DFT results

* Ta4C3 [R3m]: PBEsol + SOC highest phonon energy 88 meV